Computed values

## Ga6P2AsSb3 (space group P3m1)
AM05 results
unit-cell volume (12 atoms): 297.7 Å³

## Sc₂CoGaGe (space group C2/m)
PBEsol results
conventional cell volume: 335.4 Å³
number of formula units Z: 4

## pyrochlore Tm₂Sn₂O₇
r2SCAN results
volume of the conventional unit cell: 1092 Å³
number of atoms in the cell: 88

## Cs2Hg3Ge2S8 (space group P-1)
r2SCAN results
volume of the conventional unit cell (Z = 1): 438.7 Å³

## MgAl₇ (space group Fm3̄m)
r2SCAN results
cell volume V: 530.6 Å³
number of atoms in the cell: 32

## B1 SiC
PET-OMAD-S (machine-learned potential) results
unit cell volume (Z = 4): 65.78 Å³

## L12 NbRu₃
r2SCAN results
unit cell volume (4 atoms): 58.03 Å³
volume per atom: 14.51 Å³

## BaNi2Al2O7 (space group P-1)
PBE+U results
cell volume V: 351.4 Å³
number of atoms in the cell: 24

## Cs₃KHf₂O₆ (space group P6₃/mcm)
r2SCAN results
unit cell volume: 425.3 Å³
number of formula units Z: 2
volume per atom: 17.72 Å³

## Cs₂Zn₂(SO₄)₃ (space group P2₁3)
HSE06 results
volume of the unit cell: 1070 Å³
number of atoms in the cell: 76

## 3R-ScAgO₂
MACE-MPA-0 (machine-learned potential) results
volume of the unit cell (hexagonal axes, Z = 3): 171.8 Å³

## CdZnS2 (space group P3m1)
PET-OMat-S+D3(BJ) (machine-learned potential) results
unit cell volume: 88.92 Å³
number of formula units Z: 1